DFT results

compound & symmetry & case & theory & mean width of the phonons, as a share of their frequency, at 300 K by the Boltzmann equation in a learned potential [%] \\
\hline
LiIrS2 & R-3m & temperature: 300 & Boltzmann equation in PET-MAD, on a structure that the potential relaxed and DFT didn't & 10.3 \\